DFT results

V3Mn4Fe (P4/mmm) | r2SCAN meta-GGA | wavelength of the reflectance dip 600 nm | reflectance R(λ_dip) 46 %
Sr4CuGa3 (Pmm2) | r2SCAN meta-GGA | wavelength of the reflectance dip 500 nm | reflectance R(λ_dip) 42 %